Calculated properties

crystal	symmetry	observed	functional	remark	result
Cr2Ir	Fd-3m	-	PBEsol+DMFT	-	coefficient of the T-linear term in the electronic heat capacity 6.600 mJ/(mol K²)
amorphous Si81Al12Y7 oxynitride with 66% N	-	-	r2SCAN+rVV10	a learned potential made the glass	lattice vibrational entropy at 300 K 1.41 k_B per atom; zero-point energy (ZPE) 105 meV atom⁻¹
triclinic Cr6CN3	P1	-	r²SCAN	-	E above hull 172 meV atom⁻¹; atomization energy per atom 4.64 eV atom⁻¹; density of states at the Fermi energy 0.24 per eV per atom; bare linear specific-heat coefficient γ_b 5.6 mJ/(mol K²); ρ_calc 6.22 g/cm3
orthorhombic iridium disulfide (IrS2)	Pnma	standard entropy 69 J/(mol K) (orthorhombic, 298 K)	r²SCAN	-	vibrational contribution to the entropy at 50 K 3.6 J/(mol K); vibrational contribution to the entropy at 100 K 15.6 J/(mol K); vibrational contribution to the entropy at 200 K 44.1 J/(mol K); vibrational contribution to the entropy at 298 K 67.5 J/(mol K); vibrational contribution to the entropy at 600 K 115.5 J/(mol K); vibrational contribution to the entropy at 1000 K 152.7 J/(mol K)
tetragonal ErFe2B2	I4/mmm	-	r²SCAN	-	vibrational contribution to the entropy at 50 K 7.5 J/(mol K); vibrational contribution to the entropy at 100 K 27.0 J/(mol K); vibrational contribution to the entropy at 200 K 71.0 J/(mol K); vibrational contribution to the entropy at 298 K 108.0 J/(mol K); vibrational contribution to the entropy at 600 K 185.5 J/(mol K); vibrational contribution to the entropy at 1000 K 247.0 J/(mol K)
hexagonal La3MnIn3Ge2	P-62m	-	r²SCAN	-	E above hull 24 meV atom⁻¹; atomization energy per atom 4.04 eV atom⁻¹; density of states at the Fermi energy 0.35 per eV per atom; bare linear specific-heat coefficient γ_b 7.38 mJ/(mol K²); ρ_calc 7.04 g/cm3
cubic Au3TaSe4	P-43m	-	PET-OMAD-S (machine-learned potential)	-	minimum optical phonon frequency ω_min at the Γ point (imaginary modes negative) 31.58 1/cm; α_V/3 (300 K) 6.293 ppm/°C; mean Gruneisen parameter ⟨γ⟩ (300 K) 0.455; constant-pressure heat capacity at 300 K 192.48 J/(mol K); standard entropy at 298.15 K 354.72 J/(mol K)
Ta-Zr-N glass (26 at.% Zr and 13 at.% N, balance Ta)	-	-	r²SCAN	a learned potential made the glass; some cells are partly ordered	lattice vibrational entropy at 300 K 4.29 k_B per atom; zero-point energy (ZPE) 33.2 meV atom⁻¹